DFT results

When La3Pd4Ga2 (C2/m) is calculated with r2SCAN, the elastic modulus c<sub>11</sub> is 97.6 GPa, the elastic modulus c<sub>12</sub> is 83.0 GPa, the elastic modulus c<sub>13</sub> is 67.0 GPa, the elastic modulus c<sub>22</sub> is 123 GPa, the elastic modulus c<sub>23</sub> is 81.2 GPa and the elastic modulus c<sub>33</sub> is 89.4 GPa.